{"formula": "Y3CuAl5", "sg": "P-62m, #189", "xc": "r²SCAN", "formation energy [eV per atom]": -0.5}
{"formula": "Ca3Th2PuP6", "sg": "C2/m, #12", "xc": "r2SCAN+rVV10", "energy above hull [meV/atom]": 12, "cohesive energy [eV/atom]": 5.22, "density [g/cm³]": 5.63, "formation energy with spin-orbit coupling [eV/atom]": -1.528}
{"formula": "hexagonal PdTe (10-10)/tetragonal CrO2 (110)", "xc": "r2SCAN+rVV10", "work of separation [J/m²]": 0.697, "shortest distance across [Å]": 1.91, "contact potential [eV]": -1.08}
{"formula": "Pd6SiSb2", "sg": "P-62m, #189", "xc": "r²SCAN", "absorption of a small sphere in water (400 to 700 nm) [μm²/μm³]": 16, "absorption of a small sphere in water (700 to 1350 nm) [μm²/μm³]": 5.3}